Within r2SCAN, Sr4PdO6 [R-3c] is found to have a constant-volume heat capacity (Cv, 50 K) of 43 J/(mol K), a constant-volume heat capacity (Cv, 100 K) of 111 J/(mol K), a constant-volume heat capacity (Cv, 200 K) of 195 J/(mol K), a constant-volume heat capacity (Cv, 298 K) of 231 J/(mol K), a constant-volume heat capacity (Cv, 600 K) of 262 J/(mol K) and a constant-volume heat capacity (Cv, 1000 K) of 270 J/(mol K).
Within r2SCAN, Ba3In2(PO4)4 [P21/c] is found to have a constant-volume heat capacity (Cv, 50 K) of 98 J/(mol K), a constant-volume heat capacity (Cv, 100 K) of 212 J/(mol K), a constant-volume heat capacity (Cv, 200 K) of 348 J/(mol K), a constant-volume heat capacity (Cv, 298 K) of 430 J/(mol K), a constant-volume heat capacity (Cv, 600 K) of 548 J/(mol K) and a constant-volume heat capacity (Cv, 1000 K) of 592 J/(mol K).